Calculated properties

orthorhombic Rb3VS4 (rubidium vanadium sulfide) [Pnma, no. 62] was studied in r2SCAN+rVV10 shifted to the HSE06 gap, where its calculated excess of the optical onset over the energy gap equals 0.14 eV, its direct absorption onset at α = 10 μm⁻¹ equals 3.00 eV, its α_direct at λ = 589 nm equals 0.00 per μm and its theoretical maximum power conversion efficiency of a 0.5 μm thick solar cell from direct absorption equals 5.9 %.
Within HSE06 hybrid DFT, Yb on Al's site in amorphous Al2O3 (mean over sites) (remark: this method missed its lab check; a learned potential made the glass) is found to have a vertical (Franck–Condon) +1 → 0 transition level above the VBM of 2.48 eV, an EC − Et, vertical transition +1 → 0 of 2.94 eV, a vertical (Franck–Condon) -1 → 0 transition level above the VBM of 3.39 eV and an EC − Et, vertical transition -1 → 0 of 2.08 eV.
Within r2SCAN+rVV10, monoclinic RbSc5Se8 (rubidium scandium selenide) [C2/m, no. 12] is found to have a NN Sc–Se separation of 2.62 angstrom and a NN Rb–Se separation of 3.61 angstrom.
FrLiMgPo2 [I-4m2] was studied in r2SCAN shifted to the HSE06 gap + SOC, where its calculated excess of the optical onset over the energy gap equals 0.07 eV, its direct absorption onset at α = 10 μm⁻¹ equals 2.85 eV, its α_direct at λ = 589 nm equals 4.1 per μm and its theoretical maximum power conversion efficiency of a 0.5 μm thick solar cell from direct absorption equals 30.0 %.
orthorhombic In2VO4(PO4) [Amm2, no. 38] was studied in r2SCAN meta-GGA, where its volume equals 12.8 Å3/atom.
monoclinic Sr6BiSb2As [P21/c, no. 14] was studied in r2SCAN+rVV10, where its energy above the convex hull equals 70 meV/atom, its cohesive energy equals 3.46 eV atom⁻¹, its density ρ equals 4.40 g/cm³ and its heat of formation with spin-orbit effects included equals -1.174 eV atom⁻¹.
hexagonal Ta2Cr3Ge (tantalum chromium germanide) [P63/mmc, no. 194] was studied in r2SCAN meta-GGA, where its Ta 5d partial density of states at the Fermi level per eV per Ta atom equals 0.30, its Cr 3d partial density of states at the Fermi level per eV per Cr atom equals 0.35, its Ge 4s partial density of states at the Fermi level per eV per Ge atom equals 0.005 and its Ge 4p partial density of states at the Fermi level per eV per Ge atom equals 0.078.
Within r2SCAN meta-GGA, Y2PdAgGa4 [Amm2] is found to have a free-carrier plasma frequency of 3.38 eV, a vF,rms of 5.74 ×10⁵ m/s, an interconnect figure of merit ρλ of 26.8 ×10⁻¹⁶ Ω m², a minimum unscreened plasma frequency of 2.85 eV, a largest principal plasma frequency of 3.64 eV and a ρ × λ (best axis) of 23.5 ×10⁻¹⁶ Ω m².
Within DFT (PBEsol), a P dopant on an O site (site 2 of 3) in monoclinic CsLi2H3O3 [P21/m, no. 11] (8.33% P) is found to have a M_tot per cell of 1 Bohr magnetons and a maximum local spin moment of 0.113 Bohr magnetons.
triclinic ScPd4Au5 intermetallic [P-1, no. 2] was studied in r2SCAN meta-GGA, where its density of states at the Fermi energy equals 0.30 per eV per atom.
Within r2SCAN+U, triclinic NiNb2O6 (nickel niobium oxide) [P1, no. 1] is found to have an average QTAIM charge of Ni of 1.40 e, an average QTAIM charge of Nb of 2.87 e and an average QTAIM charge of O of -1.19 e.
Within r2SCAN meta-GGA, monoclinic BiInO4 (bismuth indium oxide) [P2/c, no. 13] is found to have a stiffness coefficient c11 of 215 GPa, a stiffness coefficient c12 of 125 GPa, a stiffness coefficient c13 of 129 GPa, a stiffness coefficient c22 of 199 GPa, a stiffness coefficient c23 of 83.1 GPa and a stiffness coefficient c33 of 241 GPa.
the cubic Co2MnGa(110)/cubic NiAl(110) interface was studied in r2SCAN+rVV10, where its ideal work of separation equals 4.45 J/m², its minimum distance across the interface d_min equals 2.41 angstrom and its Φ(Co2MnGa) − Φ(NiAl) equals -0.11 eV.
Within r2SCAN meta-GGA, rhombohedral SnTa3(PO4)6 [R3, no. 146] is found to have an energy above the convex hull of 3 meV/atom, a cohesive energy of 5.97 eV atom⁻¹, a density ρ of 4.22 g/cm³ and a heat of formation with spin-orbit effects included of -2.568 eV atom⁻¹.
hexagonal BaMgBO3F [P-6, no. 174] was studied in HSE06+BSE, where its binding energy E_bind of the lowest momentum-direct exciton equals 1.473 eV, its first bright exciton energy EX equals 6.092 eV and its RI at 589 nm (incl. excitons) equals 1.725.
Within r2SCAN+rVV10, tetragonal Rb2TlMg2Br7 (rubidium thallium magnesium bromide) [I4/mmm, no. 139] is found to have an EFG Vzz (Mg) of -0.30 ×10²¹ V/m², a ηQ(Mg) of 0.00, a size of the Mg NMR quadrupolar coupling CQ of 1.42 MHz and a frequency of the uppermost Mg NQR line of 0.427 MHz.
Within r2SCAN meta-GGA, monoclinic AgAl3 intermetallic [P2/c, no. 13] is found to have an EFG Vzz (Ag) of -0.85 ×10²¹ V/m² and a ηQ(Ag) of 0.10.
Within r2SCAN+rVV10, rhombohedral BaSn2Sb2 (barium tin antimonide) [R-3m, no. 166] is found to have a barium 5p occupation number per atom of 6.0, a Ba 5p-band center vs. EF (occupied states) of -14.47 eV, a tin 5s occupation number per atom of 1.7, a Sn 5s-band center vs. EF (occupied states) of -7.14 eV, a tin 5p occupation number per atom of 2.3 and a Sn 5p-band center vs. EF (occupied states) of -3.74 eV.
Ni2Mn3O8 [C2/m] was studied in r2SCAN+U, where its fully quasiharmonic direction-averaged coefficient of linear thermal expansion at room temperature (r²SCAN+U) equals 6.6 ×10⁻⁶ K⁻¹ and its degree of cancellation of the positive thermal expansivity contribution by negative-γ phonon modes at room temperature (Hubbard-corrected r2SCAN) equals 1 %.
Within r2SCAN+rVV10, melt-quenched amorphous 77.3ZrO2-19.6HfO2-3.1Al2O3 (mol%) (remark: a learned potential made the glass) is found to have a density ρ of 6.288 g/cm³, an E of 152.445 GPa, an average cation coordination of 6.570, a bond length (mean) of 2.124 angstrom and an energy of formation ΔEf of -3.655 eV atom⁻¹.
Within r2SCAN+rVV10, monoclinic Y4PTe2S [P2/m, no. 10] is found to have a NN Y–P separation of 2.75 angstrom, a NN Y–S separation of 2.78 angstrom and a NN Y–Te separation of 3.10 angstrom.
Within r2SCAN meta-GGA, monoclinic Sc6BiSb2As3 [C2/m, no. 12] is found to have a bulk modulus B0 of 79 GPa.
Within r2SCAN + SOC, holes in rock-salt RbBr is found to have a thermopower at 900 K for a doping level of 1e+18 cm⁻³ of 834 uV/K, a thermopower at 900 K for a doping level of 1e+19 cm⁻³ of 636 uV/K, a thermopower at 900 K for a doping level of 1e+20 cm⁻³ of 438 uV/K and a thermopower at 900 K for a doping level of 1e+21 cm⁻³ of 243 uV/K.
Within r2SCAN meta-GGA, CoNi2Pt8 [C2/m] is found to have a N(EF) including spin-orbit coupling of 0.97 per eV per atom and an E_coh (SOC) of 5.08 eV atom⁻¹.